Calculated properties

Ba2IBrF2 [P4mm]
functional: DFT-r2SCAN
unit cell volume: 497.2 Å³
number of atoms in the cell: 18
volume per atom: 27.62 Å³

Sc3CoAl3Ge2 [P-62m]
functional: DFT-r2SCAN
conventional cell volume: 151.0 Å³
number of atoms in the cell: 9
volume per atom: 16.78 Å³

KMg4Sb3 [R-3m]
functional: DFT-r2SCAN
unit cell volume (hexagonal axes): 731.4 Å³
number of atoms in the cell: 24
volume per atom: 30.48 Å³

Sc3GaO [Pm-3m]
functional: DFT-PBEsol
unit cell volume: 79.60 Å³
number of formula units Z: 1

Ti3Ni3GeSi2 [P-62m]
functional: DFT-r2SCAN
unit cell volume: 119.1 Å³
number of atoms in the cell: 9

KBiHf2O6 [Pmn2_1]
functional: DFT-PBE
cell volume (20 atoms): 287.6 Å³
volume per atom: 14.38 Å³

V2Si [I4/mmm]
functional: r2SCAN-L
unit cell volume: 77.72 Å³
number of atoms in the cell: 6
volume per atom: 12.95 Å³

B11 TiAu
functional: DFT-r2SCAN
unit cell volume (Z = 2): 67.32 Å³
volume per atom: 16.83 Å³

K3TaSb2O9 [Cmmm]
functional: MACE-MPA-0 (machine-learned potential)
volume of the unit cell (30 atoms): 391.9 Å³

delafossite CuAlO2 [R-3m]
functional: PET-OMAD-S+D3(BJ) (machine-learned potential)
unit cell volume (hexagonal axes): 116.5 Å³
number of atoms in the cell: 12

CsRbLi2HfSe4 [P2]
functional: DFT-r2SCAN
volume of the unit cell (Z = 1): 280.9 Å³

GeTe [I4/mmm]
functional: DFT-PBEsol
unit-cell volume (Z = 8): 446.7 Å³

ZrTiO4 [P2/c]
functional: PET-OMat-S (machine-learned potential)
unit cell volume: 157.9 Å³
number of atoms in the cell: 12

NiFe [Pm-3m]
functional: SevenNet-0 (machine-learned potential)
volume of the unit cell (2 atoms): 23.08 Å³

AgAuS [Pnma]
functional: r2SCAN+rVV10
unit cell volume: 242.6 Å³
number of formula units Z: 4

ThTe3 [Cmcm]
functional: optB88-vdW
volume of the conventional unit cell: 520.6 Å³
number of atoms in the cell: 16

GeTeO4 [Cmmm]
functional: DFT-PBE
cell volume: 151.0 Å³
number of formula units Z: 2

TiZr3Pd2 [P4mm]
functional: r2SCAN+SOC
cell volume: 114.1 Å³
number of formula units Z: 1

W6Mo [C2/m]
functional: PET-OMat-S (machine-learned potential)
volume of the unit cell (Z = 2): 225.6 Å³

InB2N3 [P3m1]
functional: DFT-PBEsol
conventional cell volume (Z = 2): 103.9 Å³

Ru2NiAl3 [P-3m1]
functional: DFT-r2SCAN
volume of the unit cell: 76.33 Å³
number of atoms in the cell: 6
volume per atom: 12.72 Å³

SmCu3ScTc3O12 [R-3]
functional: r2SCAN+U+rVV10
unit cell volume (hexagonal axes): 642.6 Å³
number of formula units Z: 3

Na3Ni(CO3)(PO4) [P21/m]
functional: r2SCAN+U
volume of the unit cell (26 atoms): 295.6 Å³

Al2SbAs [P-4m2]
functional: DFT-PBE
unit cell volume (4 atoms): 106.9 Å³

MnPt [Pmma]
functional: PET-OMat-S (machine-learned potential)
remark: doubtful: it relaxed to a cell whose proportions differ from the given one's by over 8%
volume of the conventional unit cell: 60.86 Å³
number of formula units Z: 2

Ta2NbW5 [Cmmm]
functional: PET-OMAD-S (machine-learned potential)
unit cell volume: 521.9 Å³
number of atoms in the cell: 32

Sr2Rh3Ga5 [Ibam]
functional: DFT-r2SCAN
cell volume: 766.4 Å³
number of formula units Z: 4

InGa2Sb3 [C222_1]
functional: MACE-MPA-0 (machine-learned potential)
unit cell volume: 609.9 Å³
number of formula units Z: 4

Sc2B3C9 [Pm]
functional: DFT-PBE
cell volume V (14 atoms): 128.8 Å³

pyrite-type ZnS2
functional: PET-OMat-S (machine-learned potential)
cell volume (12 atoms): 216.0 Å³

SrGa2S4 [Fddd]
functional: DFT-PBE
conventional cell volume (Z = 32): 5448 Å³
volume per atom: 24.32 Å³

cubic TiS2 [Fd-3m]
functional: DFT-PBEsol
unit cell volume: 890.1 Å³
number of atoms in the cell: 48